{"compound": "monoclinic Y₂PdSi₂", "space_group": "C2/m, monoclinic", "method": "r2SCAN", "elastic constant (C46) [GPa]": 7.5}
{"compound": "rhombohedral AgBi₂VO₆", "space_group": "R3, rhombohedral", "method": "r2SCAN", "remark": "elastically unstable", "elastic constant (C11) [GPa]": 142, "elastic constant (C12) [GPa]": 144, "elastic constant (C13) [GPa]": 28.4, "elastic constant (C33) [GPa]": 49.3, "elastic constant (C44) [GPa]": 23.6, "elastic constant (C14) [GPa]": 2.7}
{"compound": "orthorhombic BaSrSnGe", "space_group": "Amm2, orthorhombic", "method": "r2SCAN", "elastic constant (C11) [GPa]": 66.5, "elastic constant (C12) [GPa]": 22.6, "elastic constant (C13) [GPa]": 14.3, "elastic constant (C22) [GPa]": 69.3, "elastic constant (C23) [GPa]": 23.7, "elastic constant (C33) [GPa]": 55.2}
{"compound": "cubic Hf₆Al₂N", "space_group": "Fm3̄m, cubic", "method": "r2SCAN", "elastic constant (C11) [GPa]": 168, "elastic constant (C12) [GPa]": 122, "elastic constant (C44) [GPa]": 81.4}
{"compound": "tetragonal Ti₅NiZn₄", "space_group": "P4/mmm, tetragonal", "method": "r2SCAN", "elastic constant (C11) [GPa]": 187, "elastic constant (C12) [GPa]": 60.4, "elastic constant (C13) [GPa]": 108, "elastic constant (C33) [GPa]": 159, "elastic constant (C44) [GPa]": 101, "elastic constant (C66) [GPa]": 46.7}
{"compound": "monoclinic Gd₂W₄O₁₅", "space_group": "P2₁/c, monoclinic", "method": "r2SCAN", "elastic constant (C46) [GPa]": -4.5}
{"compound": "Ba3Te2Se", "space_group": "Immm", "method": "r²SCAN+rVV10", "elastic constant (C44) [GPa]": 12.9, "elastic constant (C55) [GPa]": 36.6, "elastic constant (C66) [GPa]": 13.1}
{"compound": "rhombohedral Mg₂TeSe", "space_group": "R3̄m, rhombohedral", "method": "r2SCAN", "elastic constant (C11) [GPa]": 109, "elastic constant (C12) [GPa]": 31.7, "elastic constant (C13) [GPa]": 30.2, "elastic constant (C33) [GPa]": 110, "elastic constant (C44) [GPa]": 37.7, "elastic constant (C14) [GPa]": -2.7}
{"compound": "monoclinic K₂C₂O₄·H₂O", "space_group": "C2/c, monoclinic", "method": "r2SCAN", "elastic constant (C44) [GPa]": 12.8, "elastic constant (C55) [GPa]": 14.7, "elastic constant (C66) [GPa]": 16.6, "elastic constant (C15) [GPa]": -3.9, "elastic constant (C25) [GPa]": -8.4, "elastic constant (C35) [GPa]": -5.1}
{"compound": "SrGaSbO5", "space_group": "C2/c", "method": "r2SCAN", "remark": "elastically unstable", "elastic constant (C11) [GPa]": 173, "elastic constant (C12) [GPa]": 71.1, "elastic constant (C13) [GPa]": 73.1, "elastic constant (C22) [GPa]": 260, "elastic constant (C23) [GPa]": 89.5, "elastic constant (C33) [GPa]": 226}
{"compound": "Co21Ge2B6", "space_group": "Fm-3m", "method": "r2SCAN", "elastic constant (C11) [GPa]": 322, "elastic constant (C12) [GPa]": 198, "elastic constant (C44) [GPa]": 111}
{"compound": "trigonal Hf₄Bi₂AsP", "space_group": "P3̄m1, trigonal", "method": "r2SCAN", "elastic constant (C11) [GPa]": 169, "elastic constant (C12) [GPa]": 79.4, "elastic constant (C13) [GPa]": 91.2, "elastic constant (C33) [GPa]": 192, "elastic constant (C44) [GPa]": 103, "elastic constant (C14) [GPa]": -4.5}
{"compound": "monoclinic LiAlP₂S₆", "space_group": "C2/c, monoclinic", "method": "r²SCAN+rVV10", "elastic constant (C44) [GPa]": 7.5, "elastic constant (C55) [GPa]": 8.8, "elastic constant (C66) [GPa]": 33.2, "elastic constant (C15) [GPa]": 1.5, "elastic constant (C25) [GPa]": -1.5, "elastic constant (C35) [GPa]": 0.2}
{"compound": "La3SiN", "space_group": "Pnma", "method": "r²SCAN+rVV10", "elastic constant (C11) [GPa]": 84.0, "elastic constant (C12) [GPa]": 66.2, "elastic constant (C13) [GPa]": 68.3, "elastic constant (C22) [GPa]": 116, "elastic constant (C23) [GPa]": 59.1, "elastic constant (C33) [GPa]": 95.3}
{"compound": "MnGeO3", "space_group": "C2/c", "method": "r²SCAN+U", "elastic constant (C46) [GPa]": 9.8}
{"compound": "C14H12Co3N2O12", "space_group": "P-1", "method": "r²SCAN+rVV10", "elastic constant (C45) [GPa]": 3.5, "elastic constant (C46) [GPa]": -2.7, "elastic constant (C56) [GPa]": -5.6}
{"compound": "orthorhombic TaMnAl", "space_group": "Imma, orthorhombic", "method": "r2SCAN", "elastic constant (C44) [GPa]": 128, "elastic constant (C55) [GPa]": 122, "elastic constant (C66) [GPa]": 128}
{"compound": "monoclinic Y₆C₂S", "space_group": "C2/m, monoclinic", "method": "r2SCAN", "elastic constant (C44) [GPa]": 33.2, "elastic constant (C55) [GPa]": 51.7, "elastic constant (C66) [GPa]": 39.4, "elastic constant (C15) [GPa]": -5.2, "elastic constant (C25) [GPa]": 8.4, "elastic constant (C35) [GPa]": 14.4}
{"compound": "monoclinic Y₂ScHfP₄", "space_group": "P2/m, monoclinic", "method": "r2SCAN", "elastic constant (C44) [GPa]": 91.8, "elastic constant (C55) [GPa]": 91.7, "elastic constant (C66) [GPa]": 74.8, "elastic constant (C15) [GPa]": -23.5, "elastic constant (C25) [GPa]": 23.2, "elastic constant (C35) [GPa]": -0.8}
{"compound": "monoclinic SrNiHfS₃", "space_group": "P2₁/m, monoclinic", "method": "r2SCAN", "elastic constant (C11) [GPa]": 97.7, "elastic constant (C12) [GPa]": 50.3, "elastic constant (C13) [GPa]": 59.5, "elastic constant (C22) [GPa]": 171, "elastic constant (C23) [GPa]": 45.9, "elastic constant (C33) [GPa]": 124}
{"compound": "orthorhombic SrSnOTe", "space_group": "Pnma, orthorhombic", "method": "r²SCAN+rVV10", "elastic constant (C44) [GPa]": 27.7, "elastic constant (C55) [GPa]": 28.0, "elastic constant (C66) [GPa]": 33.1}
{"compound": "cubic magnesium iron hydride", "space_group": "Fm3̄m, cubic", "method": "r2SCAN", "elastic constant (C11) [GPa]": 182, "elastic constant (C12) [GPa]": 36.9, "elastic constant (C44) [GPa]": 63.7}
{"compound": "orthorhombic YNiSi₂", "space_group": "Cmcm, orthorhombic", "method": "r2SCAN", "elastic constant (C11) [GPa]": 200, "elastic constant (C12) [GPa]": 93.9, "elastic constant (C13) [GPa]": 67.3, "elastic constant (C22) [GPa]": 212, "elastic constant (C23) [GPa]": 110, "elastic constant (C33) [GPa]": 232}
{"compound": "hexagonal Hf₃Ta₂Ge₃", "space_group": "P6₃/mcm, hexagonal", "method": "r2SCAN", "elastic constant (C11) [GPa]": 267, "elastic constant (C12) [GPa]": 161, "elastic constant (C13) [GPa]": 57.7, "elastic constant (C33) [GPa]": 377, "elastic constant (C44) [GPa]": 57.1}
{"compound": "Ni13Pd2", "space_group": "P-1", "method": "r2SCAN", "elastic constant (C45) [GPa]": -2.6, "elastic constant (C46) [GPa]": -10.4, "elastic constant (C56) [GPa]": 11.3}
{"compound": "monoclinic Ti₄V₂In₅", "space_group": "P2/m, monoclinic", "method": "r2SCAN", "elastic constant (C46) [GPa]": 5.4}
{"compound": "monoclinic CaLa₂CoO₆", "space_group": "P2₁/c, monoclinic", "method": "r²SCAN+U", "elastic constant (C46) [GPa]": 10.8}
{"compound": "orthorhombic zinc selenate", "space_group": "Cmcm, orthorhombic", "method": "r2SCAN", "elastic constant (C44) [GPa]": 41.7, "elastic constant (C55) [GPa]": 35.5, "elastic constant (C66) [GPa]": 36.8}
{"compound": "orthorhombic SmMnSi₂", "space_group": "Cmcm, orthorhombic", "method": "r2SCAN", "elastic constant (C44) [GPa]": 80.6, "elastic constant (C55) [GPa]": 78.9, "elastic constant (C66) [GPa]": 85.1}
{"compound": "monoclinic La₂Ti₃O₉", "space_group": "P2₁, monoclinic", "method": "r2SCAN", "elastic constant (C46) [GPa]": -12.8}
{"compound": "Zr4Ir", "space_group": "I4/m", "method": "r2SCAN", "elastic constant (C11) [GPa]": 168, "elastic constant (C12) [GPa]": 88.3, "elastic constant (C13) [GPa]": 86.6, "elastic constant (C33) [GPa]": 178, "elastic constant (C44) [GPa]": 53.6, "elastic constant (C66) [GPa]": 51.5}
{"compound": "Zn2Al2S5", "space_group": "P21", "method": "r2SCAN", "elastic constant (C44) [GPa]": 25.2, "elastic constant (C55) [GPa]": 27.7, "elastic constant (C66) [GPa]": 24.8, "elastic constant (C15) [GPa]": 0.1, "elastic constant (C25) [GPa]": 0.1, "elastic constant (C35) [GPa]": 0.0}